the NaH3ZnO3(110) surface (P4_2bc) (film thickness 7.6 Å) was studied in HSE, where its surface electron affinity equals 2.43 eV.
Within r2SCAN+U, the (110) facet of tephroite (dimanganese silicate) (2 O termination above SiO, from the bulk band edges) is found to have a surface electron affinity of 3.59 eV.
The (001) facet of protactinium(V) chloride (PaCl5) (C2/c) (Cl termination above Cl and PaCl, from the bulk band edges) was studied in r2SCAN+rVV10, where its surface electron affinity equals 6.10 eV.
Within r2SCAN+rVV10, the (100) surface of Ca4GeSe5 (I4) (ending in half a plane of GeSe over CaSe, from the bulk band edges) is found to have a surface electron affinity of 2.54 eV.
the NaMg2AlS4(100) surface (I-42m) (film thickness 15.0 Å) was studied in HISS, where its surface electron affinity equals 3.50 eV.
Within HSE, the AgSnVO5(11-2) surface (C2/c) (O termination above O and AgVO, from the bulk band edges) is found to have a surface electron affinity of 5.55 eV.
Within HSE, the (110) facet of barium divanadate (Ba2V2O7) (C2/m) (O termination above O and Ba, from the bulk band edges) is found to have a surface electron affinity of 1.87 eV.
The (1-10) surface of CuC2NH2Br (P-1) (ending in H over H, from the bulk band edges) was studied in r2SCAN+rVV10, where its surface electron affinity equals 3.68 eV.